La2ZnRuO6 (R-3) by r2SCAN → maximum phonon wavenumber 688 cm-1, centroid of the phonon DOS 289 cm-1, ΘD from the first moment of the phonon DOS 554 K, largest gap in the phonon spectrum 15 cm-1, zero-point energy correction 53.8 meV per atom, isochoric specific heat capacity (298 K) 0.382 J/g·K